Computed values

r2SCAN meta-GGA run on orthorhombic Cs3Au2F in Cmcm finished: formation energy from the elements = -1.15 eV atom⁻¹
DFT (PBEsol) run on rhombohedral LiClF6 in R-3 finished: formation energy from the elements = -1.18 eV atom⁻¹
r2SCAN meta-GGA run on trigonal TlCdRhF6 in P312 finished: formation energy from the elements = -2.06 eV atom⁻¹
r2SCAN+rVV10 run on orthorhombic BaMnSnSe4 in Fdd2 finished: formation energy from the elements = -1.18 eV atom⁻¹
r2SCAN meta-GGA run on orthorhombic Sr2Cu3O5 in Cmmm finished: formation energy from the elements = -1.70 eV atom⁻¹
r2SCAN meta-GGA run on Li2TiN2 in P-3m1 finished: formation energy from the elements = -1.23 eV atom⁻¹
r2SCAN+rVV10 run on monoclinic Ba4Pd2Bi5 in P2/m finished: formation energy from the elements = -0.84 eV atom⁻¹
r2SCAN meta-GGA run on orthorhombic Ga4N2PSb in Amm2 finished: formation energy from the elements = -0.08 eV atom⁻¹
DFT (PBEsol) run on elpasolite Cs2NaLuF6 finished: formation energy from the elements = -3.32 eV atom⁻¹
r2SCAN meta-GGA run on half-Heusler TiNiSb finished: formation energy from the elements = -0.56 eV atom⁻¹
r2SCAN meta-GGA run on hexagonal Re3Tc in P6_3/mmc finished: formation energy from the elements = 0.00 eV atom⁻¹
r2SCAN meta-GGA run on triclinic K2InBiI5Br in P1 finished: formation energy from the elements = -1.18 eV atom⁻¹
r2SCAN+rVV10 run on orthorhombic La3SbS2 in Immm finished: formation energy from the elements = -2.09 eV atom⁻¹
HSE06 hybrid DFT run on CaCd3O4 in Pmmm finished: formation energy from the elements = -1.54 eV atom⁻¹
r2SCAN+rVV10 run on monoclinic C5H5BrCuN3O2 in P2_1/c finished: formation energy from the elements = -0.16 eV atom⁻¹
SevenNet-0 (machine-learned potential) run on cubic MgGaPd2 in Fm-3m finished: formation energy from the elements = -0.71 eV atom⁻¹